Ge3Bi10Se2Te21 in P3 (well-separated dopants) was studied in r2SCAN+rVV10, where its shortest distance between the two Se atoms equals 6.191 Å.